Simulation summary

- Lu3Y13O24 (P1): r2SCAN formation energy -3.87 eV per atom